DFT results

Within EAM (force field), orthorhombic TaPt<sub>2</sub> (Immm) (at 3 GPa) (remark: doubtful: it relaxed to a cell whose proportions differ from the given one's by over 8%) is found to have a lowest optical phonon frequency at Γ (imaginary shown as negative) of 58.51 cm⁻¹.
GeSi2 (I41/amd) (at 1.5 GPa) was studied in PBEsol, where its lowest optical phonon frequency at Γ (imaginary shown as negative) equals 92.93 cm⁻¹, its lattice thermal conductivity (κ<sub>xx</sub> + κ<sub>yy</sub> + κ<sub>zz</sub>)/3 at 300 K equals 58.38 W m⁻¹ K⁻¹, its phonon thermal conductivity perpendicular to the c-axis at 300 K equals 64.72 W m⁻¹ K⁻¹ and its lattice thermal conductivity (κ<sub>xx</sub> + κ<sub>yy</sub> + κ<sub>zz</sub>)/3 at 300 K with one isotope per element equals 66.33 W m⁻¹ K⁻¹.
rhombohedral Au<sub>8</sub>SeF<sub>6</sub> (R-3) (on the lattice of Au8SF6) was studied in PBEsol, where its lowest optical phonon frequency at Γ (imaginary shown as negative) equals -31.28 cm⁻¹.
monoclinic Rb<sub>2</sub>CsKAg<sub>4</sub>Se<sub>4</sub> (C2/m) was studied in PBEsol, where its lowest optical phonon frequency at Γ (imaginary shown as negative) equals 37.38 cm⁻¹.
Within PET-OMat-S (machine-learned potential), VCo2Zn (P4/mmm) is found to have a lowest optical phonon frequency at Γ (imaginary shown as negative) of 168.4 cm⁻¹.
tetragonal Y<sub>3</sub>Co<sub>2</sub>Ga (P4/mmm) (-1.5% biaxial strain in the (001) plane) was studied in PBEsol, where its lowest optical phonon frequency at Γ (imaginary shown as negative) equals 68.83 cm⁻¹.
Within HSE06, tetragonal La<sub>4</sub>Al<sub>2</sub>O (I4/mmm) is found to have a lowest optical phonon frequency at Γ (imaginary shown as negative) of 44.71 cm⁻¹.
Within r2SCAN, hexagonal YCu<sub>2</sub>Al<sub>3</sub> (P6/mmm) (+4.5% shear strain between [0001] and [11-20]) is found to have a lowest optical phonon frequency at Γ (imaginary shown as negative) of 123.5 cm⁻¹.
AuPd4 (I4/mmm) was studied in optB88-vdW, where its lowest optical phonon frequency at Γ (imaginary shown as negative) equals 93.64 cm⁻¹.
Within PET-OMAD-S+D3(BJ) (machine-learned potential), monoclinic Ca<sub>4</sub>Zn<sub>2</sub>As<sub>2</sub>BiSb (Cm) is found to have a lowest optical phonon frequency at Γ (imaginary shown as negative) of 50.41 cm⁻¹.
Within PET-OMat-S (machine-learned potential), rhombohedral Cd<sub>5</sub>SSe<sub>3</sub>Te (R3m) is found to have a lowest optical phonon frequency at Γ (imaginary shown as negative) of -29.73 cm⁻¹.
trigonal Zr<sub>3</sub>S<sub>4</sub>Te<sub>2</sub> (P-3m1) (-1% biaxial strain in the (0001) plane) was studied in rVV10, where its lowest optical phonon frequency at Γ (imaginary shown as negative) equals 19.26 cm⁻¹.
Within r2SCAN, rhombohedral Cd<sub>3</sub>ZnS<sub>2</sub>Te<sub>2</sub> (R3m) is found to have a lowest optical phonon frequency at Γ (imaginary shown as negative) of 25.11 cm⁻¹, a lattice thermal conductivity (κ<sub>xx</sub> + κ<sub>yy</sub> + κ<sub>zz</sub>)/3 at 300 K of 4.329 W m⁻¹ K⁻¹, a phonon thermal conductivity perpendicular to the c-axis at 300 K of 5.018 W m⁻¹ K⁻¹ and a lattice thermal conductivity (κ<sub>xx</sub> + κ<sub>yy</sub> + κ<sub>zz</sub>)/3 at 300 K with one isotope per element of 4.422 W m⁻¹ K⁻¹.
Within PET-OMAD-S (machine-learned potential), tetragonal Pt<sub>2</sub>PdZn<sub>4</sub> (I4/mmm) is found to have a lowest optical phonon frequency at Γ (imaginary shown as negative) of 47.64 cm⁻¹.
Within r²SCAN+rVV10, monoclinic Ge<sub>2</sub>TeSe<sub>4</sub>S<sub>2</sub> (C2) (-1% uniaxial strain along [010]) is found to have a lowest optical phonon frequency at Γ (imaginary shown as negative) of 64.84 cm⁻¹.
Within PBEsol, trigonal RbLaSnBr<sub>6</sub> (P312) (-1% biaxial strain in the (11-20) plane) is found to have a lowest optical phonon frequency at Γ (imaginary shown as negative) of 12.45 cm⁻¹, an average electronic part of the relative permittivity of 3.467 and a polarization-averaged long-wavelength refractive index of 1.862.
RaSrMgMoO6 (F-43m) was studied in PET-MAD-S 1.6 (machine-learned potential), where its lowest optical phonon frequency at Γ (imaginary shown as negative) equals 45.31 cm⁻¹.
Within PBEsol, rhombohedral Y<sub>3</sub>Se<sub>2</sub>SF<sub>3</sub> (R32) is found to have a lowest optical phonon frequency at Γ (imaginary shown as negative) of 113.3 cm⁻¹, an average electronic part of the relative permittivity of 6.500 and a polarization-averaged long-wavelength refractive index of 2.550.
Within LDA+U, hexagonal AgCuAl<sub>2</sub>O<sub>4</sub> (P-6m2) (-1.2% biaxial strain in the (0001) plane) is found to have a lowest optical phonon frequency at Γ (imaginary shown as negative) of 59.31 cm⁻¹, an average electronic part of the relative permittivity of 5.425, a polarization-averaged long-wavelength refractive index of 2.329 and a Δn (n<sub>e</sub> − n<sub>o</sub>) of -0.165.
antiperovskite Ca3SnO (Pm-3m) (+1.5% biaxial strain in the (110) plane) was studied in HSE06, where its lowest optical phonon frequency at Γ (imaginary shown as negative) equals 103.5 cm⁻¹.
Within HISS, monoclinic Al<sub>4</sub>Se<sub>3</sub>STe<sub>2</sub> (C2) is found to have a lowest optical phonon frequency at Γ (imaginary shown as negative) of -178.8 cm⁻¹.
Within PBEsol, monoclinic In<sub>3</sub>Se<sub>2</sub>S<sub>2</sub> (C2/m) is found to have a lowest optical phonon frequency at Γ (imaginary shown as negative) of 55.73 cm⁻¹.
tetragonal Li<sub>3</sub>TaO<sub>4</sub> (I-42m) (on the lattice of Li3VO4) was studied in HSE06, where its lowest optical phonon frequency at Γ (imaginary shown as negative) equals 257.6 cm⁻¹.
Within r2SCAN, tetragonal ZnGa<sub>2</sub>GeN<sub>4</sub> (I-42m) is found to have a lowest optical phonon frequency at Γ (imaginary shown as negative) of 180.9 cm⁻¹, an average electronic part of the relative permittivity of 5.565, a polarization-averaged long-wavelength refractive index of 2.359 and a Δn (n<sub>e</sub> − n<sub>o</sub>) of 0.006.
Within r2SCAN, orthorhombic WP<sub>2</sub> (Cmc2<sub>1</sub>) (+1% biaxial strain in the (001) plane) is found to have a lowest optical phonon frequency at Γ (imaginary shown as negative) of 158.9 cm⁻¹.
Within r2SCAN, rhombohedral Hf<sub>2</sub>GaC (R-3m) (+0.75% uniaxial strain along [11-20]) is found to have a lowest optical phonon frequency at Γ (imaginary shown as negative) of 117.9 cm⁻¹.
YSeI (Pmmn) (-3% biaxial strain in the (001) plane) was studied in LDA, where its lowest optical phonon frequency at Γ (imaginary shown as negative) equals 36.45 cm⁻¹.
Y2TeSeF2 (C2/m) (+1% biaxial strain in the (010) plane, other dimensions held) was studied in r2SCAN, where its lowest optical phonon frequency at Γ (imaginary shown as negative) equals 36.77 cm⁻¹.
Within PBEsol, monoclinic ZnWO<sub>4</sub> (P2/c) (+2% uniaxial strain along [010], other dimensions held) is found to have a lowest optical phonon frequency at Γ (imaginary shown as negative) of 81.10 cm⁻¹.
Within PET-OMat-S (machine-learned potential), TaNi3Si2 (C2/m) is found to have a lowest optical phonon frequency at Γ (imaginary shown as negative) of 34.59 cm⁻¹.
Within r²SCAN+D4, tetragonal CsAgI<sub>2</sub> (P4/nmm) is found to have a lowest optical phonon frequency at Γ (imaginary shown as negative) of 19.83 cm⁻¹, an average electronic part of the relative permittivity of 3.743 and a polarization-averaged long-wavelength refractive index of 1.935.
Within HSE06+D3, Mo2WSe6 (Cm) (at 0.5 GPa) is found to have a lowest optical phonon frequency at Γ (imaginary shown as negative) of 119.2 cm⁻¹.